Computed values

crystal	symmetry	system	functional	result
PtTaTe5(041) surface	Cmcm	terminated by Te over Te, PtTe (out of PtTe2), Ta, Te, Te and Te and, on the other side, terminated by Te over Te (out of PtTe2), Ta, Te and Te	r2SCAN+rVV10	mean E_surf 0.31 J m⁻²; mean tensile surface stress τ (in-plane average) 0.2 N/m
AgCuGeTe4Zn(001) surface	I-4	terminated by half a layer of Te over AgCu and, on the other side, terminated by half a layer of Te over ZnGe	r2SCAN+rVV10	mean E_surf 0.64 J m⁻²; mean tensile surface stress τ (in-plane average) 0.4 N/m
Cu2GeLa2Si(10-10) surface	P-6m2	terminated by half a layer of La over CuGe and, on the other side, terminated by half a layer of La over CuSi	DFT (r2SCAN)	mean E_surf 1.47 J m⁻²; mean tensile surface stress τ (in-plane average) -0.1 N/m
Al2MgPdPt2Zr3(010) surface	Amm2	terminated by MgZrPd over Al and, on the other side, terminated by Al over Pt	DFT (r2SCAN)	mean E_surf 1.87 J m⁻²; mean tensile surface stress τ (in-plane average) 1.3 N/m
AgGaGeSe4(110) surface	I-4	terminated by half a layer of Se over Ge and, on the other side, terminated by half a layer of Se over AgGaSe2	r2SCAN+rVV10	mean E_surf 0.64 J m⁻²; height of occupied surface states above the valence-band maximum (VBM) 0.93 eV; mean tensile surface stress τ (in-plane average) 0.4 N/m
O6RhSrTe(10-10) surface	P312	terminated by half a layer of SrO2 over Rh and, on the other side, terminated by half a layer of SrO2 over Te	DFT (r2SCAN)	mean E_surf 1.23 J m⁻²; mean tensile surface stress τ (in-plane average) -0.3 N/m
Sn3Y5(0001) surface	P6_3/mcm	terminated by Y3Sn3 over 2 Y and, on the other side, terminated by 2 Y over Y3Sn3	DFT (r2SCAN)	mean E_surf 1.07 J m⁻²; mean tensile surface stress τ (in-plane average) 0.5 N/m
B2Mg2Rh5Ti(210) surface	P4/mbm	terminated by Mg over Mg and TiRh3 and, on the other side, terminated by Rh2B2 over Rh	DFT (r2SCAN)	mean E_surf 2.18 J m⁻²; mean tensile surface stress τ (in-plane average) 1.1 N/m
InPd2Sr5(001) surface	I4/mcm	terminated by In over 2 Sr and, on the other side, terminated by 2 Sr over SrPd2	DFT (r2SCAN)	mean E_surf 0.66 J m⁻²; mean tensile surface stress τ (in-plane average) -0.1 N/m
Al12Ca3Rh4(10-11) surface	P6_3/mmc	terminated by Al over 2 Ca and, on the other side, terminated by Al over 4 Al	DFT (r2SCAN)	mean E_surf 1.51 J m⁻²; mean tensile surface stress τ (in-plane average) 1.6 N/m
AgInS4Sb(103) surface	Imma	terminated by 3 S over S and, on the other side, terminated by Sb over 3 S	DFT (r2SCAN)	mean E_surf 0.32 J m⁻²; mean tensile surface stress τ (in-plane average) 0.2 N/m
PtScSn(0001) surface	P-62c	terminated by Sc3Pt over Pt and, on the other side, terminated by Pt over 3 Sn	DFT (r2SCAN)	mean E_surf 1.49 J m⁻²; mean tensile surface stress τ (in-plane average) 0.5 N/m